Q: What does DFT-r2SCAN give for EuFr$_2$P$_2$O$_7$ (space group C2/c, No. 15)?
A: The magnetic moment is 7.00 μB/formula unit.

Q: What does DFT-r2SCAN give for Au$_5$Cu$_6$Pd (space group P4/mmm, No. 123)?
A: The magnetic moment is 0.00 μB/formula unit.

Q: What does DFT-HSE06 give for Tb2SnTe (terbium tin telluride) (space group R-3m) (remark: 4f moments left out)?
A: The magnetic moment is 0.00 μB/formula unit.

Q: What does DFT-PBEsol give for Mn$_2$VTi$_3$C (space group Fd$\bar{3}$m, No. 227)?
A: The magnetic moment is 0.00 μB/formula unit.

Task: estimate the r2SCAN+D4 result for Y$_3$N$_2$F$_2$ (space group R$\bar{3}$m, No. 166).
Answer: magnetic moment 0.00 μB/formula unit

Task: estimate the DFT-r2SCAN result for Co2NiCu3 (space group P3m1) (remark: another spin order may be lower).
Answer: magnetic moment 4.38 μB/formula unit

Q: What does DFT-r2SCAN give for V2PdC (space group P63/mmc)?
A: The magnetic moment is 0.00 μB/formula unit.

Q: What does DFT-r2SCAN give for Mo$_2$F$_5$ (space group C2/c, No. 15) (remark: not the ground state)?
A: The magnetic moment is 7.0 μB/formula unit.